crystal; space group; system; experiment; functional; remark; result
orthorhombic Zr3Y2Si3; #63; -; -; r²SCAN; -; V/N 21.2 A^3/atom
CaIrB; Cmce; -; -; GGA-PBE; -; V/N 18.2 A^3/atom
WSe2, doped with 10^20.7 cm⁻³ Nb, grown at 1100 °C with anion share 0.45; -; -; -; VASP (PBEsol); -; "log₁₀ of the free-hole density nh in cm⁻³ 20.70; acceptor ionisation energy 0.0789 eV; solid solubility as log10(atoms/cm³) 21.23; chemical-potential supersaturation -0.383 eV"
Si; -; point defect Ga_Si, site fraction 1/32; -; GGA-PBE; doubtful; average distance from the dopant site to its 4 nearest neighbors 2.406 Å
monoclinic MoN2Br2; #12; -; -; rev-vdW-DF2; -; "D_calc 4.44 g/cm³; energy relative to competing phases -1 meV atom⁻¹; DOS(EF) 0.31 per eV per atom"
In2AlAsSb2; I-4m2; -; -; r²SCAN; -; V/N 31.0 A^3/atom
cubic ordered Hf0.75Zr0.25N; #221; -; -; GGA-PBEsol; -; "DOS near EF (about ±0.4 eV) 0.302 states/eV per atom; Hill shear modulus 170.8 GPa; VRH-averaged elastic modulus E 427.6 GPa; highest Γ-point phonon frequency of the simulation cell 537.8 cm^-1; excess enthalpy over a mechanical mixture of Fm-3m ZrN and Fm-3m HfN 2.141 meV atom⁻¹; ν (Hill average) 0.252"
AlBPSb; P3m1; -; -; PET-MAD-S 1.6 (machine-learned potential); -; E_form -0.15 eV/atom
arsenopyrite-type RuSbTe; #14; -; density = 8.87 g/cm³ (arsenopyrite type, 298 K, X-ray density); r²SCAN; -; "D_calc 8.70 g/cm³; cohesive energy 4.06 eV/atom"
quadruple perovskite Fe4Cu3NdO12; -; -; -; r2SCAN+U; 4f moments left out; "maximum atomic magnetic moment μ_max 3.91 μB; μ0M 0.00 T; energy change from FM to the most stable non-FM ordering -192 meV per magnetic atom"
orthorhombic CaSrGe; #62; start: r²SCAN; -; G0W0 from r2SCAN; -; "smallest direct quasiparticle gap from G0W0 on top of r2SCAN 1.04 eV; G₀W₀/r²SCAN gap difference Eg(direct) − Eg(fundamental) 0.02 eV"
cubic LuKCs2I6; #225; -; -; r2SCAN+rVV10; -; "D_calc 4.31 g/cm³; energy relative to competing phases 39 meV atom⁻¹; cohesive energy 3.24 eV/atom"
tetragonal Al2Ga2Pu; #139; -; -; GGA-PBE; -; "D_calc 7.51 g/cm³; energy relative to competing phases 6 meV atom⁻¹; cohesive energy 3.40 eV/atom; DOS(EF) 1.41 per eV per atom"
tetragonal Th2MnGeO3; #129; -; -; r²SCAN; -; "D_calc 9.27 g/cm³; cohesive energy 6.83 eV/atom; DOS(EF) 0.019 per eV per atom"
hexagonal AlInS3; #169; -; -; r2SCAN+rVV10; -; "D_calc 3.40 g/cm³; energy relative to competing phases 4 meV atom⁻¹; cohesive energy 4.14 eV/atom"
RbMn2AsTe; I4mm; -; -; r2SCAN+rVV10; -; "maximum atomic magnetic moment μ_max 4.04 μB; μ0M 0.00 T; energy change from FM to the most stable non-FM ordering -383 meV per magnetic atom"